formula & space group & functional & result \\
\hline
CaPtIrO$_{6}$ & P$\bar{3}$1c & r²SCAN & electrons per atom (filled shells, Pt 5d) 7.5; band centre from the valence band top (filled shells, Pt 5d) -4.00 eV; electrons per atom (filled shells, Ir 5d) 6.2; band centre from the valence band top (filled shells, Ir 5d) -4.74 eV; electrons per atom (filled shells, O 2p) 4.9; band centre from the valence band top (filled shells, O 2p) -3.63 eV \\
NiPtHfO6 & P42nm & r2SCAN+U & electrons per atom (filled shells, O 2p) 4.9; band centre from the valence band top (filled shells, O 2p) -3.09 eV \\
CaAu2SnSe4 & I222 & r2SCAN+rVV10 & electrons per atom (filled shells, Au 5d) 9.6; band centre from the valence band top (filled shells, Au 5d) -2.98 eV; electrons per atom (filled shells, Sn 5s) 1.3; band centre from the valence band top (filled shells, Sn 5s) -8.25 eV; electrons per atom (filled shells, Sn 5p) 2.1; electrons per atom (filled shells, Se 4p) 4.7 \\
Ba$_{2}$ZnSbTe$_{5}$ & Cmc2$_{1}$ & r2SCAN+rVV10 & electrons per atom (filled shells, Sb 5p) 2.8; electrons per atom (filled shells, Te 5s) 1.9; band centre from the Fermi level (filled shells, Te 5s) -10.68 eV; electrons per atom (filled shells, Te 5p) 4.8; band centre from the Fermi level (filled shells, Te 5p) -2.09 eV \\
Y6Mg23Si & Fm-3m & r²SCAN & electrons per atom (filled shells, Y 4d) 2.5; band centre from the Fermi level (filled shells, Y 4d) -1.28 eV; electrons per atom (filled shells, Si 3p) 3.3; band centre from the Fermi level (filled shells, Si 3p) -1.97 eV \\
ScPt$_{2}$Cu & Pmmm & r²SCAN & electrons per atom (filled shells, Sc 3d) 1.9; band centre from the Fermi level (filled shells, Sc 3d) -2.86 eV; electrons per atom (filled shells, Pt 5d) 9.0; band centre from the Fermi level (filled shells, Pt 5d) -3.39 eV; electrons per atom (filled shells, Cu 3d) 9.8; band centre from the Fermi level (filled shells, Cu 3d) -2.29 eV \\
Sc$_{2}$RuPdGa$_{4}$ & Amm2 & r²SCAN & electrons per atom (filled shells, Ga 4s) 1.1; band centre from the Fermi level (filled shells, Ga 4s) -6.86 eV; electrons per atom (filled shells, Ga 4p) 2.3; band centre from the Fermi level (filled shells, Ga 4p) -3.15 eV \\
Mg2MnGaN4 & Pmn21 & r²SCAN & electrons per atom (filled shells, N 2p) 4.5; band centre from the valence band top (filled shells, N 2p) -3.56 eV \\